Simulation summary

compound & space group & theory & result \\
\hline
TaCuO3 & C2/m & Boltzmann equation in the hybrid HSE06 & share of the lattice thermal conductivity that is tunnelling between modes at 300 K by the Boltzmann equation in HSE06 6.93 %; ratio of the best direction's lattice thermal conductivity to the worst's at 300 K by the Boltzmann equation in HSE06 2.74; lattice thermal conductivity in its worst direction at 300 K by the Boltzmann equation in HSE06 2.54 W/(m K); mean width of the phonons, as a share of their frequency, at 300 K by the Boltzmann equation in HSE06 2.32 %; mean lattice thermal conductivity in HSE06 at 300 K 4.4 W/(m K) \\
PtIr2W8C7 & P-6m2 & r2SCAN meta-GGA & calculated band gap 0.0 eV \\